First-principles data

Calculations on Sr₄Br₇Cl (P-43m) with GGA-PBEsol yield a cell volume V of 382.2 Å³ and a number of formula units Z of 1.
With MACE-MPA-0 (machine-learned potential), we obtain for Mo₆PtAl (Pm-3) a conventional cell volume (Z = 1) of 125.3 Å³.